| Crystal | Space group | Case | Functional | Result |
|---|---|---|---|---|
| B2 Ni1 W2 | Immm, No. 71 | (011) slab, half a plane of Ni termination above WB | r²SCAN | change in distance of the outermost Ni atoms from the slab midplane on relaxation -0.09 Å |
| monoclinic CuNb2O6 | P21/c | (001) surface, ending in O over 2 O | r²SCAN | change in distance of the outermost O atoms from the slab midplane on relaxation 0.83 Å |
| Ba4 In1 Nb1 O8 | Cmmm, No. 65 | (010) slab, O termination above Ba₂O | r²SCAN | change in distance of the outermost O atoms from the slab midplane on relaxation -0.02 Å |
| orthorhombic Ca₂Ge | - | (001) slab, Ca termination above Ge | r²SCAN | change in distance of the outermost Ca atoms from the slab midplane on relaxation -0.17 Å |
| novgorodovaite (Ca₂(C₂O₄)Cl₂·2H₂O) | - | (110) slab, Ca termination above OH | r²SCAN | change in distance of the outermost Ca atoms from the slab midplane on relaxation -0.29 Å |
| K2 Na1 O3 Tl1 | P2₁/c, No. 14 | (010) slab, K termination above K and NaTlO | r²SCAN | change in distance of the outermost K atoms from the slab midplane on relaxation -0.27 Å |
| B2 PdAl | Pm-3m, No. 221 | (111) slab, half a plane of Pd termination above Al | r²SCAN | change in distance of the outermost Pd atoms from the slab midplane on relaxation -0.33 Å |
| Ba7 Bi2 O2 Sn1 | I4/mmm, No. 139 | (001) slab, Ba termination above Bi | r2SCAN+rVV10 | change in distance of the outermost Ba atoms from the slab midplane on relaxation -0.14 Å |
| wolframite-type NiMoO4 | P2/c | (111) surface, ending in O over O and O | r2SCAN+U | change in distance of the outermost O atoms from the slab midplane on relaxation -0.08 Å |
| S4 Sc5 Si1 | I4/m, No. 87 | (110) slab, ScS termination above ScS and ScSi | r²SCAN | change in distance of the outermost Sc atoms from the slab midplane on relaxation -0.19 Å; change in distance of the outermost S atoms from the slab midplane on relaxation 0.09 Å |
| Cr1 La2 S6 Sc1 | P2₁/c, No. 14 | (010) slab, S termination above S and La | r²SCAN | change in distance of the outermost S atoms from the slab midplane on relaxation -0.22 Å |
| Ba1 Cu2 S4 Sn1 | P3₁21, No. 152 | (10-11) slab, half a plane of Ba termination above S | r²SCAN | change in distance of the outermost Ba atoms from the slab midplane on relaxation -0.20 Å |
| Au3 In3 Sr1 | Pmmn, No. 59 | (121) slab, In termination above 2 Au | r²SCAN | change in distance of the outermost In atoms from the slab midplane on relaxation 0.14 Å |
| Cd1 Na1 Sb1 | Pnma, No. 62 | (100) slab, Na termination above Cd | r2SCAN+rVV10 | change in distance of the outermost Na atoms from the slab midplane on relaxation -0.24 Å |